First-principles data

Q: What does r²SCAN+rVV10 give for GaPSe4 (space group I-4) (for T = 600 K)?
A: The intragrain lattice thermal conductivity along a for a grain size of 100 nm is 1.1 W m-1 K-1, the phonon thermal conductivity in the b direction inside one 100 nm grain is 1.1 W m-1 K-1 and the lattice contribution to the thermal conductivity along c within one grain of size 100 nm is 1.6 W m-1 K-1.

Task: estimate the r²SCAN with spin–orbit coupling result for holes in the valence band of LaY2N3 (space group C2/m) (remark: The undoped crystal's own electrons and holes change the coefficient by 10 μV/K or more up to 10¹⁸ per cm³ at 600 K and up to 10¹⁹ at 900 K, and the second set's often at heavier doping and lower temperature too. Those values, of which some even have their sign reversed, hang on the gap, and on giving electrons and holes the same relaxation time. r2SCAN usually makes a gap too narrow. HSE06 gives these bands a gap of 1.04 eV).
Answer: absolute Seebeck coefficient S(T = 600 K) at doping level N = 1e+18 cm⁻³ 461 uV/K, absolute Seebeck coefficient S(T = 600 K) at doping level N = 1e+19 cm⁻³ 526 uV/K, absolute Seebeck coefficient S(T = 600 K) at doping level N = 1e+20 cm⁻³ 335 uV/K and absolute Seebeck coefficient S(T = 600 K) at doping level N = 1e+21 cm⁻³ 162 uV/K

Task: estimate the r²SCAN+rVV10 result for K3Y2NpS6 (space group C2/m).
Answer: E above hull 2 meV per atom, cohesive energy of the solid 5.02 eV/atom, volumetric mass density 3.85 g/cc and spin-orbit-corrected formation energy per atom -2.100 eV/atom

Q: What does HSE06 give for Tl2AgCaCl5 (space group Cmc21)?
A: The calculated direct band gap is 4.29 eV, the calculated energy gap including spin-orbit interaction is 3.70 eV and the calculated lowest direct bandgap including spin-orbit interaction is 4.02 eV.

Q: What does r²SCAN+rVV10 give for Ca11InSb9 (space group Iba2)?
A: The CBM effective mass is 1.50 m₀.

Q: What does r2SCAN give for Co3RuS8 (space group R-3)?
A: The Co local moment is 1.09 μB and the Ru local moment is -0.10 μB.

Task: estimate the r2SCAN result for ErS2 (space group P21/c) (for T = 600 K).
Answer: lattice thermal conductivity 1.4 W m-1 K-1, κ_L (isotopically pure) 1.4 W m-1 K-1, lattice contribution to the thermal conductivity with 100 nm grains 1.2 W m-1 K-1, lattice component of thermal diffusivity 0.66 mm²/s, isochoric heat capacity per unit volume 2.07 MJ/(m³ K) and anharmonic linewidth/frequency (heat-capacity-weighted, %) 4.8

Q: What does LDA give for ZrTe2 (zirconium ditelluride) (space group P63mc) (uniaxial ε_[11-20] = +3.6%, ε_⊥ = 0)?
A: The density of electronic states g(E) within roughly 0.2 eV on either side of the Fermi level is 0.324 states/eV per atom.

Task: estimate the PBEsol result for TiFeCo4 (space group F-43m) (remark: doubtful).
Answer: density of electronic states g(E) within roughly 0.2 eV on either side of the Fermi level 1.072 states/eV per atom, spin polarization near the Fermi level -57.56 % and largest on-site spin moment 2.766 μB

Q: What does r²SCAN with HSE06 band edges give for a Li_Be center in Zn2BeO3 (space group Imm2) (remark: further charges may be stable)?
A: The number of unpaired electrons in the 0 charge state is 1 and the number of unpaired electrons in the -1 charge state is 0.00.

Task: estimate the r2SCAN result for a V_O^× center in Lu2WO6 (space group P2/c) (at (0.35, 0.03, 0.07), Wyckoff 4g, in the O-rich regime).
Answer: defect formation energy (no ionic relaxation) 5.91 eV and net moment change 0.0 μB

Q: What does r²SCAN+rVV10 give for Ta2S (space group P4/nmm)?
A: The Fermi-level density of states g(E_F) in the presence of SOC is 0.48 per eV per atom and the cohesive energy with SOC is 6.99 eV/atom.

Task: estimate the r2SCAN result for CoNi5Al6 (space group Cmmm).
Answer: modulus of rigidity 92.5 GPa, Young's modulus of elasticity 236 GPa, Poisson's ratio (μ) 0.27, volumetric mass density 6.06 g/cc, incompressibility K 174 GPa and A^U 1.3

Task: estimate the r2SCAN result for CaMn2As2 (space group P4/nmm) (remark: not the ground state).
Answer: spin polarization near the Fermi level -48.41 % and largest on-site spin moment 4.163 μB

Q: What does r2SCAN give for La6RhAu2 (space group P21/c)?
A: The plasma energy is 1.64 eV, the root-mean-square Fermi velocity is 1.82 ×10⁵ m/s, the interconnect figure of merit ρλ is 36.5 ×10⁻¹⁶ Ω m², the lowest plasma frequency ω_p is 1.59 eV, the highest plasma frequency ω_p in any direction is 1.71 eV and the ρλ product along the best axis is 34.7 ×10⁻¹⁶ Ω m².

Q: What does PBEsol give for NiFe5 (space group P2/m) (remark: doubtful)?
A: The lowest optical phonon frequency at Γ (imaginary shown as negative) is 125.4 cm⁻¹.

Q: What does r2SCAN give for Y6C2NTe3 (space group C2/m)?
A: The absorptive part of the interband relative permittivity at 3 eV is 5.9 and the absorptive part of the interband relative permittivity at 5 eV is 9.9.

Task: estimate the SCAN+rVV10 result for La2Pd2Cu (space group Immm).
Answer: density of electronic states g(E) within roughly 0.4 eV on either side of the Fermi level 0.681 states/eV per atom

Task: estimate the r2SCAN result for Ta6NbRh (space group Amm2).
Answer: C_abs/V of a small sphere in water (400–700 nm) 13 μm²/μm³ and C_abs/V of a small sphere in water (700–1350 nm) 3.8 μm²/μm³

Task: estimate the r²SCAN+rVV10 result for C12H8Br2CoN4 (space group P-1).
Answer: Co 3d PDOS per atom integrated over occupied states 7.3, barycentre of the filled part of the Co 3d band referenced to the valence band edge E_v -2.07 eV, C 2p PDOS per atom integrated over occupied states 2.5, barycentre of the filled part of the C 2p band referenced to the valence band edge E_v -5.70 eV, N 2p PDOS per atom integrated over occupied states 3.4 and barycentre of the filled part of the N 2p band referenced to the valence band edge E_v -4.43 eV

Task: estimate the r2SCAN result for the (100) surface of zinc-blende CdS (space group F-43m) (ending in half a plane of Cd over S).
Answer: surface formation energy 0.62 J m⁻²

Task: estimate the HSE06 result for Na2HfS3 (space group C2/m).
Answer: calculated band gap 3.01 eV

Task: estimate the HSEsol result for HfZr3B4 (space group Cm).
Answer: calculated band gap 0.00 eV

Task: estimate the r2SCAN result for Y2Au15In2 (space group R-3m).
Answer: absorptive part of the interband relative permittivity at 3 eV 9.9 and absorptive part of the interband relative permittivity at 5 eV 4.8